First-principles data

compound & symmetry & method & plasma frequency ω$_{p}$ [eV] & rms electron group velocity at E$_{F}$ [×10⁵ m/s] & resistivity–mean free path product (ρλ) [×10⁻¹⁶ Ω m²] & minimum plasma frequency [eV] & Drude plasma energy (maximum over directions) [eV] & ρ × λ (best axis) [×10⁻¹⁶ Ω m²] \\
\hline
La4As2Cl3 & P-3m1 & r²SCAN+rVV10 & 2.96 & 4.50 & 26.7 & 0.28 & 3.62 & 17.9 \\